DFT results

## UTl3Ge2Te6 (C2/m)
r²SCAN+rVV10 results
minimum Ge–Te interatomic distance: 2.99 Å
minimum U–Te interatomic distance: 2.99 Å
minimum Tl–Te interatomic distance: 3.39 Å

## La2Ir2Zn intermetallic (C2/c)
r2SCAN results
minimum Ir–Zn interatomic distance: 2.62 Å
minimum La–Ir interatomic distance: 2.94 Å

## C22H28F2O9 (C2)
r²SCAN+rVV10 results
minimum H–O interatomic distance: 0.99 Å
minimum C–H interatomic distance: 1.08 Å
minimum C–F interatomic distance: 1.35 Å
nearest-neighbour C–C distance: 1.38 Å
minimum C–O interatomic distance: 1.40 Å

## CuBa2O2Cl (R-3m)
r2SCAN results
minimum Cu–O interatomic distance: 1.79 Å
minimum Ba–O interatomic distance: 2.57 Å
minimum Ba–Cl interatomic distance: 3.34 Å

## rubidium sodium zirconium oxide RbNaZrO3 (C2/c)
r2SCAN results
minimum Zr–O interatomic distance: 1.91 Å
minimum Na–O interatomic distance: 2.31 Å
minimum Rb–O interatomic distance: 2.97 Å

## scandium antimonide Sc4Sb3 (I-43d)
r2SCAN results
minimum Sc–Sb interatomic distance: 2.96 Å

## CuPb2O2Cl2 (I4/mmm)
r²SCAN+U+rVV10 results
minimum Cu–O interatomic distance: 1.99 Å
minimum Pb–O interatomic distance: 2.61 Å
minimum Cu–Cl interatomic distance: 2.85 Å

## Sc6SiS5 (C2/m)
r2SCAN results
minimum Sc–Si interatomic distance: 2.59 Å
minimum Sc–S interatomic distance: 2.63 Å

## lanthanum bismuth antimonide LaBi2Sb (P4/mmm)
r²SCAN+rVV10 results
nearest-neighbour Bi–Bi distance: 3.39 Å
minimum La–Sb interatomic distance: 3.39 Å

## bismuth magnesium iron oxide BiMg2FeO6 (R3)
r²SCAN+U results
minimum Fe–O interatomic distance: 1.97 Å
minimum Mg–O interatomic distance: 2.03 Å
minimum Bi–O interatomic distance: 2.07 Å

## titanium ruthenium antimonide Ti4Ru7Sb6 (Im-3m)
r2SCAN results
minimum Ru–Sb interatomic distance: 2.60 Å
minimum Ti–Ru interatomic distance: 2.96 Å

## Tl2GeSe2S (C2/m)
r²SCAN+rVV10 results
minimum Ge–S interatomic distance: 2.27 Å
minimum Ge–Se interatomic distance: 2.31 Å
minimum Tl–Se interatomic distance: 3.10 Å

## LaPdCuGe2 (P4/nmm)
r2SCAN results
minimum Cu–Ge interatomic distance: 2.50 Å
minimum Pd–Ge interatomic distance: 2.52 Å
minimum La–Ge interatomic distance: 3.27 Å

## ScMgAu6 intermetallic (C2/m)
r2SCAN results
nearest-neighbour Au–Au distance: 2.90 Å
minimum Mg–Au interatomic distance: 2.90 Å
minimum Sc–Au interatomic distance: 2.90 Å

## TaNb2W intermetallic (P4/mmm)
r2SCAN results
minimum Nb–W interatomic distance: 2.80 Å
minimum Ta–Nb interatomic distance: 2.86 Å

## LiBiCuO3 (P-1)
r2SCAN results
minimum Cu–O interatomic distance: 1.92 Å
minimum Li–O interatomic distance: 1.94 Å
minimum Bi–O interatomic distance: 2.10 Å